formula	space group	system	functional	remark	result
bismuth telluride	R3̄m, no. 166	-	r2SCAN+rVV10	-	depth of the monolayer conduction band minimum below the vacuum level 4.33 eV; layer thickness d (between outermost atomic centres) 7.55 angstrom; relaxation strain of the exfoliated layer -0.5 %; d_interlayer (bulk) 10.49 angstrom; shortest interatomic distance between layers 3.92 angstrom
PtAu5	Cmmm	-3.6% biaxial strain in the (100) plane, other dimensions held	DFT (r2SCAN)	-	wavenumber of the lowest-lying optical phonon at the Brillouin zone centre (negative if imaginary) 84.13 cm⁻¹
amorphous (Hf₀.₆₅Zr₀.₃₅)O₂	-	-	r2SCAN+rVV10	a learned potential made the glass	average Born dynamical charge of hafnium 5.03 e; average Born dynamical charge of oxygen -2.53 e; average Born dynamical charge of zirconium 5.14 e
Cd₃Cl₈Tl₂	C2/m, no. 12	-	r2SCAN+rVV10 shifted to the HSE06 gap	-	RI (long-wavelength limit) 1.86; electronic dielectric constant 3.47; n(589 nm) 1.91; static electronic birefringence 0.039; birefringence at 589 nm 0.046; Abbe value 27
Al₃GaZn₃	R3̄, no. 148	-	DFT (r2SCAN)	-	total magnetic moment per atom 0.0 μB per atom
IrZn₃	I4/mmm, no. 139	-	DFT (r2SCAN)	-	wavenumber of the lowest-lying optical phonon at the Brillouin zone centre (negative if imaginary) 96.74 cm⁻¹
GaNb₂Rh	Pmmm, no. 47	-	DFT (r2SCAN)	-	4d-projected local density of states at the Fermi level per eV per niobium atom 0.73; 4d-projected local density of states at the Fermi level per eV per rhodium atom 0.36; 4s-projected local density of states at the Fermi level per eV per gallium atom 0.052; 4p-projected local density of states at the Fermi level per eV per gallium atom 0.18
rock-salt ThGe(100)/tetragonal CdZnTe₂(100) [zincblende (110)]	-	-	r2SCAN+rVV10	-	shortest film–substrate distance 2.64 angstrom; interface dipole (ID) -0.699 eV
Hf4O	Cmce	-	DFT (r2SCAN)	-	density of states at the Fermi energy 0.43 per eV per atom
SnTa₅	Cmmm, no. 65	(010)-oriented surface, 20.5 Å film	MS-B86bl	-	computed E_g 0.0 eV
Co₄Ga₃Mn	R3̄m, no. 166	-	SevenNet-0 (machine-learned potential)	-	wavenumber of the lowest-lying optical phonon at the Brillouin zone centre (negative if imaginary) 105.9 cm⁻¹
Cl₄MoO₂W	C2/m, no. 12	-	r2SCAN+U+rVV10	-	compression modulus 41 GPa
Hf2Ni2Ir	P4/mbm	-	DFT (r2SCAN)	-	imaginary part of the interband dielectric function at 0.5 eV 85; imaginary part of the interband dielectric function at 0.75 eV 36; imaginary part of the interband dielectric function at 1 eV 35; imaginary part of the interband dielectric function at 1.25 eV 33; imaginary part of the interband dielectric function at 1.5 eV 28; imaginary part of the interband dielectric function at 2 eV 15
Ba₄Nb₀.₂₅Ta₁.₇₅O₉	P6₃/m, no. 176	randomly mixed alloy	hybrid DFT (HSE06)	-	bandgap calculated with spin–orbit coupling (SOC) 5.49 eV; computed band gap bowing parameter 0.55 eV
hexagonal La2O2S	P-3m1	at 600 K	DFT (r2SCAN)	-	lattice component of thermal conductivity (κ_l) 5.0 W/m·K; isotopically pure κ_ph 5.0 W/m·K; κ_L at 100 nm grain size 3.5 W/m·K; lattice thermal diffusivity (D_lat) 2.5 mm²/s; volumetric heat capacity at constant volume 2.02 MJ/(m³ K); mode-heat-capacity-weighted average anharmonic linewidth as a percentage of frequency 3.9
lanthanum oxytelluride	I4/mmm, no. 139	on the r2SCAN structure	DD-r2SCANH with spin-orbit coupling	-	computed minimum vertical gap between the valence and conduction bands 3.26 eV